First-principles data

| Crystal | Symmetry | Theory | Result |
|---|---|---|---|
| Hf₄TiZn₃ | P4/mmm | r2SCAN | mean Bader charge (Hf) 0.71 e; mean Bader charge (Ti) 0.45 e; mean Bader charge (Zn) -1.10 e |
| Pd₅Cu | C2/m | r2SCAN | mean Bader charge (Pd) -0.06 e; mean Bader charge (Cu) 0.30 e |
| Cs₃PbZn₂F₉ | P3̄m1 | r2SCAN | mean Bader charge (Cs) 0.91 e; mean Bader charge (Pb) 1.58 e; mean Bader charge (Zn) 1.51 e; mean Bader charge (F) -0.81 e |
| HgBeS₂ | Pna2₁ | r2SCAN | mean Bader charge (Hg) 0.60 e; mean Bader charge (Be) 1.68 e; mean Bader charge (S) -1.14 e |
| Mg₄In₂N | I4₁/amd | r2SCAN | mean Bader charge (Mg) 1.60 e; mean Bader charge (In) -1.89 e; mean Bader charge (N) -2.60 e |
| Cu₃SbSe₄ | Pmn2₁ | r2SCAN | mean Bader charge (Cu) 0.44 e; mean Bader charge (Sb) 1.03 e; mean Bader charge (Se) -0.59 e |
| CuMg₁₄ZnO₁₆ | Pmmm | r2SCAN+U | mean Bader charge (Cu) 1.16 e; mean Bader charge (Mg) 1.74 e; mean Bader charge (Zn) 1.30 e; mean Bader charge (O) -1.68 e |
| ScTiGa₆ | P4/mmm | r2SCAN | mean Bader charge (Sc) 1.38 e; mean Bader charge (Ti) 1.20 e; mean Bader charge (Ga) -0.43 e |